First-principles data

We ran hybrid DFT (HSE06) on GaAlN2 (P3m1) (remark: with a line 90% as strong at 607 cm⁻¹) and found that its wavenumber of the most intense infrared band calculated with HSE06 is 646 cm-1.